Calculated properties

WZn7 (space group Fm-3m) was studied in DFT (r2SCAN), where its computed electronic band gap E_g with SOC included equals 0.00 eV.

SbP (space group C2/m) was studied in hybrid DFT (HSE06), where its computed electronic band gap E_g with SOC included equals 0.00 eV.

Within hybrid DFT (HSE06), the random-alloy phase of Sn(S1−xOx)2 (x = 0.2565) (space group P-3m1) is found to have a computed electronic band gap E_g with SOC included of 2.69 eV.

Within DFT (r2SCAN), VRh4Pt2 (space group C2/m) is found to have a computed electronic band gap E_g with SOC included of 0.00 eV.

Within DFT (r2SCAN), LaIr2Ga2 (space group P4/nmm) is found to have a computed electronic band gap E_g with SOC included of 0.00 eV.

RbTl2Cu2Br7 (space group R32) was studied in r²SCAN+rVV10, where its computed electronic band gap E_g with SOC included equals 0.00 eV.

Within DFT (r2SCAN), La6IrGe2 (space group P-62m) is found to have a computed electronic band gap E_g with SOC included of 0.00 eV.

Within DFT (r2SCAN), Pd4Pt3Ag2 (space group C2/m) is found to have a computed electronic band gap E_g with SOC included of 0.00 eV.